First-principles data

## La3BiS3 (P213)
r2SCAN+rVV10 results
average volume per atom: 27 Å3/atom

## I-4 ZnAl2Te4(100) on I-42d CuInSe2(110)
r2SCAN+rVV10 with HSE06 band edges results
valence band offset ΔE<sub>v</sub> (positive if lower in CuInSe<sub>2</sub>): -1.05 eV
conduction band offset ΔE<sub>c</sub> (positive if lower in CuInSe<sub>2</sub>): 0.405 eV

## V10CuAg (C2/m)
DFT (LDA) results
remark: doubtful: it includes the strain energy of another functional's geometry
mixing energy relative to V<sub>5</sub>Ag and V<sub>5</sub>Cu in the Cmmm structure: 7.274 meV per atom

## RuCr<sub>8</sub>(110) surface (I4/mmm), d<sub>slab</sub> = 18.1 Å
DFT-PBEsol results
average nearest-neighbor distance ⟨d<sub>NN</sub>⟩: 2.404 angstrom
extent of the slab's atomic coordinates along the surface normal: 16.16 angstrom
shortest interatomic distance: 2.332 angstrom

## ZnAuIrMg (Pmmm)
DFT-r2SCAN results
unscreened Drude plasma energy: 5.47 eV
lowest principal unscreened plasma frequency: 4.81 eV
energy of the lowest plasmon mode: 15.09 eV
localised surface plasmon Q factor (−ε<sub>1</sub>/ε<sub>2</sub>) for 633 nm light: 0.12
solar-weighted absorptance of an optically thick sample: 40 %
daylight transmittance of a 10 nm film: 26 %

## SnCr<sub>2</sub>Li<sub>2</sub>O<sub>6</sub> (Cmce)
r2SCAN+U results
calculated band-gap energy: 3.6 eV

## Mo3Fe (Cmmm)
r2SCAN with spin–orbit coupling results
μ<sub>orb</sub> of Fe (spins ∥ b): 0.061 μB

## InBi<sub>2</sub>YO<sub>6</sub> (P2<sub>1</sub>/c)
DFT-r2SCAN results
electron effective mass m<sub>e</sub>* along the b direction: 0.61 m_e
electron effective mass in a direction tilted 3 degrees from the c axis: 0.62 m_e
m<sub>e</sub>* at 3° from the (100) plane normal: 4.7 m_e